First-principles data

magnesium niobium iridium boride (Mg2NbIr5B2) (space group P4/mbm) / DFT (r2SCAN) / quadrupole coupling size (Nb): 35.9 MHz / highest NQR line (Nb): 5.99 MHz